Simulation summary

According to r2SCAN meta-GGA, trigonal Ba3ZnNb2O9 (P-3m1, #164) has a conventional cell volume of 206.4 Å³ and a number of formula units Z of 1.